CeZrSe4 (C2/m)
functional: r2SCAN+rVV10 shifted to the HSE06 gap
calculated onset above band gap: 0.38 eV
onset of direct absorption at 10 per μm: 2.26 eV
direct absorption at 589 nm: 5.0 per μm
efficiency of an ideal solar cell 0.5 μm thick by direct absorption: 19.5 %